At the DFT (r2SCAN) level, monoclinic Li2MgTi2O6 in C2/m, monoclinic shows a cell volume V of 217.6 Å³ and a number of formula units Z of 2.
According to DFT (LDA), Pb2Si3Ge5 in R3m has a cell volume V (hexagonal axes) of 713.2 Å³, a number of formula units Z of 3 and a volume per atom of 23.77 Å³.
At the DFT (r2SCAN) level, orthorhombic Ca2SeS in Pmmn, orthorhombic shows a cell volume V of 198.9 Å³ and a number of formula units Z of 2.
At the SevenNet-l3i5 (machine-learned potential) level, orthorhombic NiAg2CuSn2 in Immm, orthorhombic shows a cell volume V of 221.0 Å³ and a number of formula units Z of 2.
At the r2SCAN+U level, double perovskite Ba2MgWO6 in Fm-3m, cubic shows a cell volume V of 534.4 Å³, a number of formula units Z of 4 and a volume per atom of 13.36 Å³.
At the r2SCAN+U+rVV10 level, KHgCo2Cl8 in P-1 shows a cell volume V (Z = 1) of 302.4 Å³ and a volume per atom of 25.20 Å³.
According to DFT (r2SCAN), orthorhombic Li2MgGeO4 in Pmn21, orthorhombic has a cell volume V of 172.2 Å³, a number of formula units Z of 2 and a volume per atom of 10.76 Å³.
At the PET-OMAD-S (machine-learned potential) level, hexagonal AuPd in P-6m2, hexagonal shows a cell volume V of 31.50 Å³ and a number of formula units Z of 1.
At the DFT (r2SCAN) level, tetragonal MgIn2GeN4 in I-42m, tetragonal shows a cell volume V of 217.9 Å³ and a number of atoms in the cell of 16.
At the DFT (r2SCAN) level, rhombohedral Ag2Cu3Al3 in R32, rhombohedral shows a cell volume V (hexagonal axes, 24 atoms) of 344.4 Å³.
According to DFT (r2SCAN), rhombohedral Y2Ir3Al in R-3m, rhombohedral has a cell volume V (hexagonal axes) of 320.8 Å³ and a number of formula units Z of 3.
According to SevenNet-0 (machine-learned potential), orthorhombic Ag5CuIn2 in Pmm2, orthorhombic has a cell volume V of 145.8 Å³, a number of atoms in the cell of 8 and a volume per atom of 18.23 Å³.
According to hybrid DFT (HSE06), trigonal Sc2BAlN4 in P3m1, trigonal has a cell volume V of 90.04 Å³ and a number of formula units Z of 1.
According to DFT (r2SCAN), hexagonal Pb5V3O12 in P63/m, hexagonal has a cell volume V of 652.8 Å³ and a number of atoms in the cell of 40.
According to r2SCAN+rVV10, orthorhombic RaTiS3 in Cmc21, orthorhombic has a cell volume V of 476.4 Å³ and a number of atoms in the cell of 20.
According to MACE-MPA-0+D3(BJ) (machine-learned potential), orthorhombic BeHg2O3 in Imm2, orthorhombic has a cell volume V of 157.4 Å³, a number of formula units Z of 2 and a volume per atom of 13.12 Å³.
According to DFT (PBEsol), cubic SrF2 in Fm-3m, cubic has a cell volume V of 191.5 Å³ and a number of atoms in the cell of 12.
At the DFT (PBEsol) level, orthorhombic Mn4FeCoAl6 in Amm2, orthorhombic shows a cell volume V of 290.0 Å³ and a number of atoms in the cell of 24.
At the DFT (r2SCAN) level, rhombohedral Ti2AgC in R-3m, rhombohedral shows a cell volume V (hexagonal axes) of 513.7 Å³, a number of atoms in the cell of 36 and a volume per atom of 14.27 Å³.
According to SOGGA11, cubic TiNb6In in Pm-3, cubic has a cell volume V of 148.0 Å³ and a number of atoms in the cell of 8.
According to hybrid DFT (HSE06), orthorhombic Nb8Rh in Fmmm, orthorhombic has a cell volume V of 619.3 Å³ and a number of atoms in the cell of 36.
According to DFT (r2SCAN), orthorhombic YSc2Zn2 in Cmcm, orthorhombic has a cell volume V (20 atoms) of 427.6 Å³.
According to hybrid DFT (HSE06), orthorhombic Cu3Ni3Sn2 in Fmmm, orthorhombic has a cell volume V (Z = 4) of 427.2 Å³ and a volume per atom of 13.35 Å³.
At the DFT (r2SCAN) level, orthorhombic NaMg2(SeO3)2(OH) in Pnma, orthorhombic shows a cell volume V of 661.4 Å³ and a number of formula units Z of 4.